{"compound": "GeMoSi", "space_group": "Pnma", "method": "MACE-MPA-0 (machine-learned potential)", "unit cell volume (12 atoms) [Å³]": 180.0}
{"compound": "AlNb2Ta", "space_group": "P4/mmm", "method": "GGA-PBEsol", "unit cell volume [Å³]": 68.26, "number of atoms in the cell": 4}
{"compound": "BaMgO2", "space_group": "P4/mmm", "method": "r2SCAN+U", "volume of the unit cell [Å³]": 63.92, "number of formula units Z": 1, "volume per atom [Å³]": 15.98}
{"compound": "CMn3W3", "space_group": "P4/mmm", "method": "r²SCAN", "unit-cell volume (7 atoms) [Å³]": 90.23}
{"compound": "AsLaTe3", "space_group": "P2_1/m", "method": "LDA", "cell volume [Å³]": 292.7, "number of atoms in the cell": 10, "volume per atom [Å³]": 29.27}
{"compound": "Cl4CsIn2Tl", "space_group": "P2/m", "method": "SevenNet-0 (machine-learned potential)", "unit cell volume (Z = 1) [Å³]": 285.5}
{"compound": "Au2Pd7", "space_group": "P-31m", "method": "SevenNet-l3i5 (machine-learned potential)", "volume of the conventional unit cell [Å³]": 144.3, "number of atoms in the cell": 9}
{"compound": "C7Si2Ta5", "space_group": "R3m", "method": "rev-vdW-DF2", "volume of the conventional unit cell (hexagonal axes) [Å³]": 504.3, "number of formula units Z": 3}
{"compound": "K2Cl3F6", "space_group": "P-1", "method": "r²SCAN", "volume of the unit cell (Z = 1) [Å³]": 213.3, "volume per atom [Å³]": 19.39}
{"compound": "CsLaS2", "space_group": "R3m", "method": "GGA-PBEsol", "volume of the conventional unit cell (hexagonal axes, 12 atoms) [Å³]": 378.6, "volume per atom [Å³]": 31.55}
{"compound": "Ba3Bi2Ca3H3Sb", "space_group": "R32", "method": "AM05", "cell volume (hexagonal axes) [Å³]": 1021, "number of atoms in the cell": 36, "volume per atom [Å³]": 28.35}
{"compound": "NaCl-type AsGa", "method": "r²SCAN", "cell volume V (8 atoms) [Å³]": 151.4}
{"compound": "Ge2Sb2Te5", "space_group": "Cm", "method": "PET-MAD-S 1.6 (machine-learned potential)", "volume of the conventional unit cell (18 atoms) [Å³]": 573.8}
{"compound": "As2MoO9Rb2", "space_group": "P-1", "method": "r²SCAN", "unit cell volume [Å³]": 477.1, "number of formula units Z": 2}
{"compound": "Ni2OsTe6", "space_group": "P-31m", "method": "LDA", "volume of the unit cell [Å³]": 199.7, "number of atoms in the cell": 9}
{"compound": "SnGe4Te4Se", "space_group": "R3m", "method": "r2SCAN+rVV10", "volume of the conventional unit cell (hexagonal axes) [Å³]": 817.5, "number of formula units Z": 3}
{"compound": "TiNbN2", "space_group": "P4/mmm", "method": "GGA-PBE", "unit cell volume (Z = 1) [Å³]": 40.84}
{"compound": "BaLaPSe", "space_group": "R3m", "method": "MACE-MPA-0 (machine-learned potential)", "cell volume V (hexagonal axes, Z = 3) [Å³]": 387.4, "volume per atom [Å³]": 32.28}
{"compound": "orthorhombic HNaO", "method": "GGA-PBE", "unit cell volume [Å³]": 134.8, "number of atoms in the cell": 12}
{"compound": "cuprostibite (Cu2Sb)", "method": "BLYP", "unit-cell volume (6 atoms) [Å³]": 108.2}
{"compound": "zincblende AlAs", "space_group": "F-43m", "method": "GFN1-xTB (tight binding)", "unit cell volume (Z = 4) [Å³]": 173.7}
{"compound": "LiMnS4Sn", "space_group": "Imma", "method": "r²SCAN", "conventional cell volume (Z = 4) [Å³]": 565.0}
{"compound": "MoSi6TaTi", "space_group": "P2", "method": "GGA-PBEsol", "unit cell volume [Å³]": 124.1, "number of atoms in the cell": 9}
{"compound": "K3Nb2O9Pu", "space_group": "P-3m1", "method": "r2SCAN+U", "unit-cell volume [Å³]": 204.5, "number of formula units Z": 1}
{"compound": "Al2NiRu", "space_group": "P4/mmm", "method": "RPBE", "conventional cell volume [Å³]": 52.68, "number of atoms in the cell": 4}
{"compound": "GeTiN2", "space_group": "R-3m", "method": "r²SCAN", "volume of the unit cell (hexagonal axes, 12 atoms) [Å³]": 131.3}
{"compound": "Mg3O7Zn4", "space_group": "R3m", "method": "SevenNet-l3i5 (machine-learned potential)", "volume of the unit cell (hexagonal axes, Z = 3) [Å³]": 518.6, "volume per atom [Å³]": 12.35}
{"compound": "HfZrIn", "space_group": "P4/nmm", "method": "r²SCAN", "unit-cell volume (Z = 2) [Å³]": 138.8, "volume per atom [Å³]": 23.13}
{"compound": "CoCrMn2Ta2", "space_group": "C2/m", "method": "HSE06", "volume of the conventional unit cell [Å³]": 153.7, "number of formula units Z": 2, "volume per atom [Å³]": 12.81}
{"compound": "As2Pt", "space_group": "Pa-3", "method": "r²SCAN", "unit-cell volume [Å³]": 217.0, "number of atoms in the cell": 12}
{"compound": "In2STe2", "space_group": "I41md", "method": "MS-PBEl", "unit cell volume [Å³]": 843.9, "number of atoms in the cell": 20}
{"compound": "rock-salt RbH", "space_group": "Fm-3m", "method": "RPBE", "unit-cell volume (8 atoms) [Å³]": 241.7}